Calculated properties

compound & symmetry & method & result \\
\hline
NiAs-type cobalt monoarsenide & - & r2SCAN & conventional cell volume (4 atoms) 54.16 Å³ \\
HfNb3Cr8 & P3m1 & r2SCAN & unit cell volume (Z = 1) 168.4 Å³ \\
BaRhIn$_2$ & Cmcm & PBEsol & cell volume (16 atoms) 402.1 Å³; volume per atom 25.13 Å³ \\
Mg2BeP2 & P21/c & HSEsol & unit cell volume 332.2 Å³; number of atoms in the cell 20; volume per atom 16.61 Å³ \\
Al$_2$PAs & R3m & PET-OMAD-S+D3(BJ) (machine-learned potential) & unit-cell volume (hexagonal axes) 252.8 Å³; number of formula units Z 3; volume per atom 21.07 Å³ \\
In$_2$Al$_2$SbPAs$_2$ & P1 & PET-OMAD-S+D3(BJ) (machine-learned potential) & unit cell volume 201.7 Å³; number of formula units Z 1 \\
half-Heusler NiZnSb & - & PET-OMat-S (machine-learned potential) & volume of the unit cell 210.0 Å³; number of atoms in the cell 12; volume per atom 17.50 Å³ \\
indium monochloride (InCl) & Cmcm & PET-OMAD-S (machine-learned potential) & cell volume (Z = 4) 221.6 Å³; volume per atom 27.70 Å³ \\
Cd$_3$ZnO$_4$ & Cmmm & PBEsol & volume of the unit cell 196.0 Å³; number of formula units Z 2; volume per atom 12.25 Å³ \\
selenium(VI) oxide (SeO$_3$) & Pnna & MACE-MPA-0 (machine-learned potential) & conventional cell volume 185.1 Å³; number of atoms in the cell 16 \\
Rb$_6$Sn$_5$I$_6$F$_{10}$ & C2/m & r²SCAN+rVV10 & volume of the conventional unit cell 1531 Å³; number of atoms in the cell 54; volume per atom 28.36 Å³ \\
InGa$_3$ & P6$_3$/mmc & PBE & unit cell volume (8 atoms) 169.7 Å³ \\